Simulation summary

formula & space group & system & method & remark & result \\
\hline
AsTeSe2 & P1 & holes & r2SCAN+SOC & The undoped crystal's own electrons and holes change the coefficient by 10 μV/K or more up to 10¹⁸ per cm³ at 900 K, and the second set's often at heavier doping and lower temperature too. Those values hang on the gap, and on giving electrons and holes the same relaxation time. r2SCAN usually makes a gap too narrow. HSE06 gives these bands a gap of 1.35 eV & Seebeck coefficient at 900 K (doping 1e+18 per cm³) 375 μV/K; Seebeck coefficient at 900 K (doping 1e+19 per cm³) 468 μV/K; Seebeck coefficient at 900 K (doping 1e+20 per cm³) 278 μV/K; Seebeck coefficient at 900 K (doping 1e+21 per cm³) 104 μV/K \\
Li$_{2}$CeSnCl$_{8}$ & P$\bar{1}$ & - & r2SCAN+rVV10 & - & nearest neighbours (Li–Cl) 2.33 Å; nearest neighbours (Ce–Cl) 2.60 Å; nearest neighbours (Sn–Cl) 2.74 Å \\